L12 Pd3Fe (space group Pm-3m) was studied in GGA-PBE, where its volume of the conventional unit cell (4 atoms) equals 58.78 Å³ and its volume per atom equals 14.70 Å³.